Calculated properties

PBEsol predicts that BeMgMn$_2$Te$_4$ (Cm, monoclinic) has a Hill-averaged shear modulus G$_H$ of 13.31 GPa, a Hill-averaged Young's modulus of 36.15 GPa, a maximum local spin moment of 4.116 μB, a VRH Poisson's ratio of 0.358, a v$_L$ (polycrystal) of 3.533 km s⁻¹ and a polycrystalline shear wave velocity of 1.662 km s⁻¹.
PBEsol gives IrLaScSr$_2$ (P4/mmm, tetragonal) a lowest q = 0 optical phonon frequency ν$_{opt}$ (minus sign if imaginary) of 51.70 cm-1.
r²SCAN+rVV10 gives a substitutionally disordered alloy of Ca$_{0.257}$Pb$_{0.743}$Te (Fm$\bar{3}$m, cubic) a ΔH$_{mix}$ of 10.7 meV atom⁻¹, a regular solution parameter Ω of 0.113 eV per shared site, a D$_{calc}$ of 7.18 g/cm3 and a deviation from Vegard's law, (V − V$_{Vegard}$)/V$_{Vegard}$ of 0.4 %.
r2SCAN gives Rb2CaP2O6 (R-3m) an elastic tensor component C$_{11}$ of 138 GPa, an elastic tensor component C$_{12}$ of 44.2 GPa, an elastic tensor component C$_{13}$ of 43.7 GPa, an elastic tensor component C$_{33}$ of 105 GPa, an elastic tensor component C$_{44}$ of 31.8 GPa and an elastic tensor component C$_{14}$ of -10.8 GPa.
r²SCAN+rVV10 gives AuLaSnTe$_3$ (Cmcm, orthorhombic) an energy above the convex hull of 104 meV atom⁻¹, an E$_{coh}$ per atom of 3.99 eV per atom, a D$_{calc}$ of 7.55 g/cm3 and a SOC-corrected formation energy of -0.806 eV per atom.
r2SCAN predicts that GdGeOs$_2$Si (I4mm, tetragonal) has an unscreened Drude plasma energy of 4.52 eV, a minimum unscreened plasma energy over polarizations of 3.98 eV, a lowest plasmon energy of 19.40 eV, a solar absorptance α$_s$ (opaque) of 50 %, a visible transmittance T$_{vis}$ at a film thickness of 10 nm of 37 % and a spectral width of the indefinite-permittivity range of 0.00 eV.
HSE06 with spin–orbit coupling gives n-type conduction in P$_2$S$_6$Sn (R3, rhombohedral) a maximum power factor divided by relaxation time at 300 K of 13 ×10¹⁰ W/(m K² s), a maximum power factor divided by relaxation time at 600 K of 23 ×10¹⁰ W/(m K² s) and a maximum power factor divided by relaxation time at 900 K of 26 ×10¹⁰ W/(m K² s).
r2SCAN gives GaPtTa$_6$ (Pm$\bar{3}$, cubic) an unscreened Drude plasma energy of 3.51 eV, a lowest plasmon energy of 20.83 eV, a plasmonic quality factor −ε$_1$/ε$_2$ at 633 nm of 0.08, a solar absorptance α$_s$ (opaque) of 37 %, a visible transmittance T$_{vis}$ at a film thickness of 10 nm of 14 % and an absorptive part ε$_2$ of the interband dielectric function averaged from 800 to 2500 nm of 45.
r²SCAN+rVV10 predicts that non-crystalline As$_{26}$Ga$_6$Ge$_{37}$S$_{31}$ (remark: a learned potential made the glass) has a material density of 4.21 g/cm3.
PBEsol predicts that La3As2S (P-3m1) (remark: without LO-TO splitting) has a highest phonon wavenumber at q = 0 (without LO–TO splitting) of 230 cm-1.
PBEsol predicts that Ag$_3$Sc$_2$ (I4/mmm, tetragonal) has an average DOS within approximately ±0.4 eV of the Fermi level of 0.693 states/eV per atom.
r2SCAN gives Co$_6$NiRh (P$\bar{6}$m2, hexagonal) a n(Co 3d) per atom summed over filled states of 7.7, an occupied Co 3d band centre relative to E$_F$ of -2.72 eV, a n(Ni 3d) per atom summed over filled states of 8.8, an occupied Ni 3d band centre relative to E$_F$ of -2.21 eV, a n(Rh 4d) per atom summed over filled states of 8.4 and an occupied Rh 4d band centre relative to E$_F$ of -3.18 eV.